Computed values

HgCd2Te3 [Cmc21] by r2SCAN+rVV10 → average QTAIM charge of Hg 0.19 e, average QTAIM charge of Cd 0.60 e, average QTAIM charge of Te -0.47 e
monoclinic CoWP [P21/m, #11] by r²SCAN → average QTAIM charge of W 0.89 e, average QTAIM charge of Co -0.04 e, average QTAIM charge of P -0.86 e
monoclinic PdCuKS5 [P21/m, #11] by r²SCAN → average QTAIM charge of K 0.85 e, average QTAIM charge of Cu 0.54 e, average QTAIM charge of Pd 0.30 e, average QTAIM charge of S -0.34 e
monoclinic Mg2Rb2S3 [C2/m, #12] by r2SCAN+rVV10 → average QTAIM charge of Rb 0.81 e, average QTAIM charge of Mg 1.67 e, average QTAIM charge of S -1.65 e
TiTaRhIr [I-4m2] by r²SCAN → average QTAIM charge of Ti 1.45 e, average QTAIM charge of Ta 1.28 e, average QTAIM charge of Rh -1.04 e, average QTAIM charge of Ir -1.69 e
orthorhombic Sn4IrRhCa2 [Amm2, #38] by r²SCAN → average QTAIM charge of Ca 1.38 e, average QTAIM charge of Rh -1.19 e, average QTAIM charge of Ir -1.56 e, average QTAIM charge of Sn 0.00 e
cubic Sr6Li23 [Fm-3m, #225] by r²SCAN → average QTAIM charge of Li 0.83 e, average QTAIM charge of Sr 0.93 e
Ac2ZnPtO6 [P21/c] by r²SCAN → average QTAIM charge of Zn 1.40 e, average QTAIM charge of Pt 1.50 e, average QTAIM charge of Ac 2.29 e, average QTAIM charge of O -1.25 e